DFT results

hybrid DFT (HSE06) run on BeInAsTe [Pmn2_1] finished: calculated electronic band gap = 1.96 eV